Simulation summary

r2SCAN+U gives the bismuth nickel gallium oxide Bi₂NiGaO₆ in R3 (300 K) a heat-carrier mean free path (median) of 59 nm, a median heat-carrier speed of 2.4 km s⁻¹ and a median relaxation time of heat-carrying phonons of 21 ps.
r²SCAN predicts that the vanadium carbide V₆C₅ in P3₁12 (300 K) has a heat-carrier mean free path (median) of 140 nm, a median heat-carrier speed of 5.0 km s⁻¹ and a median relaxation time of heat-carrying phonons of 34 ps.
r²SCAN gives the lanthanum gadolinium oxide La₁₅GdO₂₄ in C2 (600 K) a heat-carrier mean free path (median) of 41 nm, a median heat-carrier speed of 2.6 km s⁻¹ and a median relaxation time of heat-carrying phonons of 11 ps.
r²SCAN predicts that the ruthenium silicide Ru₄Si₃ in Pnma (600 K) has a heat-carrier mean free path (median) of 9.4 nm, a median heat-carrier speed of 3.1 km s⁻¹ and a median relaxation time of heat-carrying phonons of 2.6 ps.
r²SCAN predicts that the cerium hafnium oxide CeHf₃O₈ in P1 (600 K) has a heat-carrier mean free path (median) of 11 nm, a median heat-carrier speed of 2.7 km s⁻¹ and a median relaxation time of heat-carrying phonons of 3.5 ps.
r²SCAN predicts that NdMnSbO in P4/nmm (600 K) has a heat-carrier mean free path (median) of 11 nm, a median heat-carrier speed of 2.0 km s⁻¹ and a median relaxation time of heat-carrying phonons of 5.9 ps.
r²SCAN predicts that the yttrium copper fluoride YCuF₆ in R-3 (300 K) has a heat-carrier mean free path (median) of 25 nm, a median heat-carrier speed of 2.9 km s⁻¹ and a median relaxation time of heat-carrying phonons of 8.2 ps.
r2SCAN+U gives BaVAs₂O₈ in P2₁/c (600 K) a heat-carrier mean free path (median) of 4.1 nm, a median heat-carrier speed of 2.0 km s⁻¹ and a median relaxation time of heat-carrying phonons of 2.2 ps.